DFT results

PET-OMAD-S (machine-learned potential) run on tetragonal SrBe2PAs [No. 107] finished: third-law entropy at 298.15 K = 131.60 J/(mol K)
r2SCAN run on CuPt-ordered In2AsSb [No. 160] finished: third-law entropy at 298.15 K = 163.80 J/(mol K)